{"compound": "Sc5Pd2", "space_group": "Cccm", "method": "DFT-r2SCAN", "r2SCAN electron-phonon resistivity at 300 K in the lowest-resistivity direction, including any SOC correction [μΩ·cm]": 82.74}
{"compound": "VTiC", "space_group": "I4̄2d, no. 122", "method": "DFT-r2SCAN", "r2SCAN electron-phonon resistivity at 300 K in the lowest-resistivity direction, including any SOC correction [μΩ·cm]": 30.49}
{"compound": "Y₃AsSe₂", "space_group": "Immm, no. 71", "method": "DFT-r2SCAN", "r2SCAN electron-phonon resistivity at 300 K in the lowest-resistivity direction, including any SOC correction [μΩ·cm]": 18.79}
{"compound": "ZrY₂N₂", "space_group": "Immm, no. 71", "method": "DFT-r2SCAN", "r2SCAN electron-phonon resistivity at 300 K in the lowest-resistivity direction, including any SOC correction [μΩ·cm]": 35.18}